We ran DFT (LDA) on TlK2CsCl4 (P2/m) and found that its volume of the conventional unit cell is 245.5 Å³, its number of formula units Z is 1 and its volume per atom is 30.69 Å³.

We ran DFT-PBEsol on HfTiV2Mo8 (Pmm2) and found that its conventional cell volume is 196.4 Å³, its number of atoms in the cell is 12 and its volume per atom is 16.36 Å³.

When SnBe2GeP4 (I-4) is calculated with DFT-r2SCAN, the unit cell volume is 299.2 Å³ and the number of formula units Z is 2.

We ran DFT-r2SCAN on VInSr2O6 (Fm-3m) and found that its cell volume (Z = 4) is 504.4 Å³.

When Cu3ScY2O6 (C2/m) is calculated with MACE-MPA-0+D3(BJ) (machine-learned potential), the unit cell volume (24 atoms) is 350.5 Å³.

When MgPb2N6C6O6 (R-3) is calculated with DFT-HSE06, the unit cell volume (hexagonal axes, 63 atoms) is 690.5 Å³.

When IrCo2PdGa4 (R-3m) is calculated with GAM, the unit cell volume (hexagonal axes, Z = 3) is 322.4 Å³.

We ran DFT-r2SCAN on Be2PdLi (F-43m) and found that its unit cell volume (16 atoms) is 168.8 Å³.

We ran r2SCAN+rVV10 on TaInF8 (P-3c1) and found that its unit cell volume is 528.8 Å³ and its number of formula units Z is 4.

We ran r2SCAN+rVV10 on Ge2SiH (R-3m) and found that its volume of the conventional unit cell (hexagonal axes, 24 atoms) is 446.6 Å³.

We ran EAM (force field) on Al3Co2Cu (I4/mmm) and found that its conventional cell volume is 317.9 Å³ and its number of atoms in the cell is 24.

When TiSn2Se4Te2 (C2/m) is calculated with SCAN+rVV10, the conventional cell volume is 491.1 Å³, the number of atoms in the cell is 18 and the volume per atom is 27.29 Å³.

When Al2LuB6 (Pmma) is calculated with DFT-PBE, the volume of the conventional unit cell is 169.2 Å³, the number of formula units Z is 2 and the volume per atom is 9.400 Å³.

When ZnBa2Cl6 (I4/mmm) is calculated with r2SCAN+rVV10, the unit cell volume (Z = 2) is 457.7 Å³.

When Cs2Hg3Te4 (Pbcn) is calculated with r2SCAN+rVV10, the unit cell volume is 1359 Å³ and the number of atoms in the cell is 36.

When RbW2O6 (Fm-3m) is calculated with DFT-PBEsol, the cell volume V is 467.6 Å³, the number of atoms in the cell is 36 and the volume per atom is 12.99 Å³.

We ran vdW-DF-cx on antimonselite (Sb2Se3) and found that its unit cell volume is 533.8 Å³, its number of atoms in the cell is 20 and its volume per atom is 26.69 Å³.

We ran DFT-r2SCAN on Sn2CN4 (Aea2) and found that its unit cell volume (Z = 4) is 532.6 Å³.

When V2TiC3 (P21/m) is calculated with DFT-r2SCAN, the unit cell volume (12 atoms) is 111.2 Å³.

When ordered Sn0.25Si0.75 (Cm) is calculated with DFT-HSE06, the unit cell volume is 372.8 Å³ and the number of atoms in the cell is 16.

When Fe2TaZr (P4/mmm) is calculated with EAM (force field), the unit cell volume is 58.78 Å³ and the number of atoms in the cell is 4.

When ZnPtMg2 (P63/mmc) is calculated with HISS, the unit cell volume is 142.5 Å³, the number of formula units Z is 2 and the volume per atom is 17.81 Å³.

We ran MACE-MPA-0 (machine-learned potential) on Ni2AuCu (P4mm) and found that its volume of the conventional unit cell is 52.44 Å³ and its number of formula units Z is 1.

We ran r2SCAN+U+rVV10 on Co2CsCl6 (C2/m) and found that its volume of the conventional unit cell is 467.1 Å³, its number of formula units Z is 2 and its volume per atom is 25.95 Å³.